{"compound": "Ca2Ni6SnC", "space_group": "R-3m", "method": "DFT (r2SCAN)", "unit-cell volume (hexagonal axes) [Å³]": 450.0, "number of atoms in the cell": 30}
{"compound": "ZrSn3O8", "space_group": "I-42m", "method": "DFT (r2SCAN)", "unit-cell volume [Å³]": 274.6, "number of atoms in the cell": 24}
{"compound": "HfVI6", "space_group": "R3", "method": "r2SCAN+U", "unit-cell volume (hexagonal axes) [Å³]": 949.0, "number of atoms in the cell": 24}
{"compound": "TiSi", "space_group": "Cmmm", "method": "MACE-MPA-0 (machine-learned potential)", "unit-cell volume (Z = 2) [Å³]": 57.73, "volume per atom [Å³]": 14.43}
{"compound": "Al2Mg3O12Si3", "space_group": "Ia-3d", "method": "DFT-PBE", "unit-cell volume [Å³]": 1549, "number of formula units Z": 8, "volume per atom [Å³]": 9.680}
{"compound": "Se2Y4Zn", "space_group": "C2/m", "method": "r2SCAN+rVV10", "unit-cell volume (Z = 2) [Å³]": 362.2, "volume per atom [Å³]": 25.87}
{"compound": "4H-zinc sulfide", "method": "BEEF-vdW", "unit-cell volume [Å³]": 164.1, "number of formula units Z": 4, "volume per atom [Å³]": 20.51}
{"compound": "Mo3Nb2Ta4W3", "space_group": "I4/mmm", "method": "DFT (r2SCAN)", "unit-cell volume (24 atoms) [Å³]": 401.2}
{"compound": "AlH3", "space_group": "Cmcm", "method": "PET-MAD-S 1.6 (machine-learned potential)", "unit-cell volume (Z = 12) [Å³]": 470.5}
{"compound": "As2Nb3P4Ta3", "space_group": "Cm", "method": "PET-OMAD-S (machine-learned potential)", "unit-cell volume [Å³]": 384.9, "number of atoms in the cell": 24}
{"compound": "AlClHgS", "space_group": "P3m1", "method": "r2SCAN+D3(BJ)", "unit-cell volume (4 atoms) [Å³]": 103.5, "volume per atom [Å³]": 25.86}
{"compound": "In6SSe5", "space_group": "Cm", "method": "r2SCAN+D3(BJ)", "unit-cell volume (24 atoms) [Å³]": 697.1}
{"compound": "MgZrO3", "space_group": "R-3c", "method": "DFT-PBEsol", "unit-cell volume (hexagonal axes, 30 atoms) [Å³]": 358.6, "volume per atom [Å³]": 11.95}
{"compound": "C3Ge2Si4Sn", "space_group": "Cm", "method": "hybrid DFT (HSE06)", "unit-cell volume (Z = 2) [Å³]": 300.9}
{"compound": "iridium oxide", "space_group": "P-3m1", "method": "DFT (r2SCAN)", "unit-cell volume [Å³]": 36.33, "number of formula units Z": 1, "volume per atom [Å³]": 12.11}
{"compound": "potassium metaantimonate", "space_group": "Pm-3m", "method": "r2SCAN+rVV10", "unit-cell volume (5 atoms) [Å³]": 61.70}
{"compound": "NaLaTi2O6", "space_group": "P4/mmm", "method": "DFT-PBEsol", "unit-cell volume (Z = 1) [Å³]": 116.0}
{"compound": "zincblende Si0.5Ge0.5", "method": "DFT (r2SCAN)", "unit-cell volume [Å³]": 170.5, "number of atoms in the cell": 8, "volume per atom [Å³]": 21.32}
{"compound": "NiSbTm", "space_group": "F-43m", "method": "DFT (r2SCAN)", "unit-cell volume (Z = 4) [Å³]": 243.8, "volume per atom [Å³]": 20.32}
{"compound": "Cu2LaO4Sc", "space_group": "P-3m1", "method": "SevenNet-l3i5+D3(BJ) (machine-learned potential)", "unit-cell volume (Z = 1) [Å³]": 123.3}
{"compound": "BaN2Ti", "space_group": "I-42d", "method": "r2SCAN+D3(BJ)", "unit-cell volume (Z = 4) [Å³]": 269.0, "volume per atom [Å³]": 16.81}
{"compound": "KCa2Cd2As3", "space_group": "R-3m", "method": "SevenNet-l3i5 (machine-learned potential)", "unit-cell volume (hexagonal axes, Z = 3) [Å³]": 722.6}
{"compound": "YSc3Ag6", "space_group": "Amm2", "method": "PET-MAD-S 1.6 (machine-learned potential)", "unit-cell volume [Å³]": 401.0, "number of formula units Z": 2, "volume per atom [Å³]": 20.05}
{"compound": "NiIn3", "space_group": "C2/m", "method": "vdW-DF-cx", "unit-cell volume (Z = 2) [Å³]": 167.1}